| Crystal | Space group | Functional | Result |
|---|---|---|---|
| monoclinic Ti4Ta2C5 | C2/m | r²SCAN | volume of the unit cell 251.9 Å³; number of atoms in the cell 22 |
| tetragonal MgHgS2 | I-42d | HSE | unit cell volume 387.8 Å³; number of formula units Z 4 |
| rock-salt EuTe | Fm-3m | rVV10 | volume of the unit cell (8 atoms) 279.3 Å³ |
| trigonal Si6C5Ge | P3m1 | LDA | unit-cell volume (12 atoms) 141.8 Å³ |
| LaSi2NbO8 | I-4 | r2SCAN+rVV10 | unit-cell volume (24 atoms) 254.6 Å³; volume per atom 10.61 Å³ |
| orthorhombic TlSr2BiO5 | Immm | GGA-PBEsol | unit cell volume (18 atoms) 306.3 Å³ |
| monoclinic AsS3 | C2 | r2SCAN+rVV10 | unit cell volume (16 atoms) 433.6 Å³ |
| hexagonal TiO2 | P6_222 | GGA-PBEsol | volume of the conventional unit cell (Z = 3) 176.3 Å³ |
| ZrTe | P-6m2 | PET-OMAD-S (machine-learned potential) | conventional cell volume (Z = 1) 46.81 Å³ |
| hexagonal NaSe | P6_3/mmc | r2SCAN+rVV10 | unit-cell volume (8 atoms) 196.6 Å³; volume per atom 24.57 Å³ |
| Ba2Sr3Nb4O15 | P3m1 | r²SCAN | volume of the conventional unit cell 330.7 Å³; number of atoms in the cell 24 |
| cubic TlCu4Au3O12 | Im-3 | r²SCAN | conventional cell volume (40 atoms) 415.2 Å³ |
| tetragonal CdSnN2 | I-42d | HSE | conventional cell volume (16 atoms) 247.4 Å³; volume per atom 15.46 Å³ |
| Ti2Nb3N5 | C2/m | PET-MAD-S 1.6 (machine-learned potential) | cell volume 205.1 Å³; number of formula units Z 2; volume per atom 10.25 Å³ |
| rhombohedral Ga5P2As3 | R3m | GGA-PBEsol | volume of the conventional unit cell (hexagonal axes) 648.2 Å³; number of formula units Z 3; volume per atom 21.61 Å³ |
| tetragonal ThCo2Sn2 | P4/nmm | r²SCAN | cell volume V 199.5 Å³; number of atoms in the cell 10; volume per atom 19.95 Å³ |
| tetragonal Li2BaI4 | I-42d | r²SCAN | unit cell volume (28 atoms) 1085 Å³; volume per atom 38.75 Å³ |
| rhombohedral InAl4Sb5 | R3m | MS0 | conventional cell volume (hexagonal axes, 30 atoms) 920.8 Å³ |
| Pd | - | WC | unit cell volume 58.97 Å³; number of atoms in the cell 4; volume per atom 14.74 Å³ |
| MnAu6Zn | C2/m | GGA-PBEsol | cell volume (Z = 2) 259.7 Å³; volume per atom 16.23 Å³ |
| B2 TiRu | Pm-3m | r²SCAN | unit cell volume (2 atoms) 28.93 Å³ |
| rhombohedral Cu3ScS3 | R-3 | r²SCAN | unit cell volume (hexagonal axes, 42 atoms) 682.1 Å³ |
| tetragonal HfZrAg2Cu2Al2 | P-4m2 | r2SCAN+SOC | cell volume (8 atoms) 130.9 Å³ |
| rhombohedral RbTbS2 | R-3m | r2SCAN+rVV10 | unit-cell volume (hexagonal axes, 12 atoms) 325.7 Å³ |
| tetragonal CaRh2GaGe | I4mm | r²SCAN | volume of the unit cell (10 atoms) 179.8 Å³ |
| cubic Lu3Sb5O12 | I-43m | r2SCANh | unit cell volume 1206 Å³; number of atoms in the cell 80 |
| TaNbN2 | P-6m2 | r²SCAN | conventional cell volume (4 atoms) 43.28 Å³ |
| tetragonal La2Ir2Pt2P3 | I-4m2 | r²SCAN | volume of the conventional unit cell (Z = 2) 329.6 Å³; volume per atom 18.31 Å³ |
| Bi5Se5S2 | C2/m | r2SCAN+rVV10 | unit cell volume (24 atoms) 673.2 Å³ |
| SrCaAs2 | P-6m2 | LDA | volume of the conventional unit cell (4 atoms) 107.1 Å³ |
| tetragonal Al2O3 | I4/m | r²SCAN | unit-cell volume 504.4 Å³; number of atoms in the cell 40 |
| CdHfN2 | I41/amd | HSE | volume of the unit cell (Z = 4) 203.2 Å³ |